Task: estimate the r2SCAN+rVV10 result for trigonal CrTeCl in No. 156.
Answer: cell volume (3 atoms) 74.19 Å³ and volume per atom 24.73 Å³

Task: estimate the r2SCAN+rVV10 result for tetragonal Sr2Ga7Ge in No. 99.
Answer: unit-cell volume 209.0 Å³ and number of atoms in the cell 10

Q: What does PET-MAD-S 1.6 (machine-learned potential) give for tetragonal V3Mo2Pd in No. 123?
A: The unit cell volume (Z = 1) is 86.14 Å³ and the volume per atom is 14.36 Å³.

Q: What does HSE06+D3(BJ) give for rhombohedral HfPt2Te6 in No. 148 (remark: doubtful: it relaxed to a cell whose proportions differ from the given one's by over 8%)?
A: The unit-cell volume (hexagonal axes) is 690.9 Å³ and the number of formula units Z is 3.

Task: estimate the PBE result for A-type yttrium sesquioxide.
Answer: volume of the unit cell (5 atoms) 68.71 Å³

Q: What does r2SCAN give for orthorhombic PdNi6AuIn4 in No. 25?
A: The volume of the conventional unit cell (Z = 1) is 196.3 Å³.

Task: estimate the r2SCAN result for ZrCu2Zn in Fm-3m.
Answer: cell volume (16 atoms) 233.8 Å³

Q: What does RPBE give for tetragonal lithium aluminium oxide in No. 92?
A: The unit-cell volume is 177.8 Å³ and the number of formula units Z is 4.

Q: What does PET-OMat-S (machine-learned potential) give for tetragonal Ni4MnFe3 in No. 139?
A: The conventional cell volume (16 atoms) is 180.5 Å³.

Task: estimate the PW91 result for Be in P63/mmc.
Answer: unit cell volume 15.83 Å³ and number of atoms in the cell 2

Task: estimate the r2SCAN result for hexagonal MoCu2Al in No. 194.
Answer: volume of the conventional unit cell (Z = 2) 109.8 Å³ and volume per atom 13.73 Å³

Q: What does r2SCAN give for hexagonal SrHOBr in No. 186?
A: The unit cell volume (Z = 2) is 161.4 Å³.

Q: What does r2SCAN+rVV10 give for triclinic C17H18FeO in No. 1?
A: The unit cell volume (Z = 2) is 632.0 Å³.

Task: estimate the r2SCAN+D3(BJ) result for orthorhombic MgCd2HgSe4 in No. 38.
Answer: cell volume 446.2 Å³, number of formula units Z 2 and volume per atom 27.89 Å³

Task: estimate the r2SCAN result for orthorhombic ScNiGa in No. 74.
Answer: unit cell volume 180.3 Å³ and number of formula units Z 4

Task: estimate the r2SCAN result for B2 CoAl in Pm-3m.
Answer: volume of the unit cell (2 atoms) 22.46 Å³